DFT results

tetragonal LaRuCoAs2 (I-4m2); BLYP; volume of the unit cell (Z = 2): 200.6 Å³
tetragonal CuMnFeO4 (P4122); r2SCAN+U; volume of the unit cell (Z = 4): 292.6 Å³; volume per atom: 10.45 Å³
orthorhombic YMgZn5 (Pnma); r²SCAN; unit cell volume: 474.6 Å³; number of formula units Z: 4
hexagonal SrPd2Al (P63/mmc); AM05; unit cell volume (Z = 2): 172.1 Å³
La2Be2I (P63/mmc); PBE; conventional cell volume: 256.6 Å³; number of formula units Z: 2
WAg (Pm-3m); r²SCAN; unit cell volume (2 atoms): 32.70 Å³; volume per atom: 16.35 Å³
RuGa (Immm); r²SCAN; conventional cell volume: 113.9 Å³; number of atoms in the cell: 8
trigonal TlCdBiCl6 (P312); HSE06; unit cell volume (9 atoms): 300.9 Å³; volume per atom: 33.44 Å³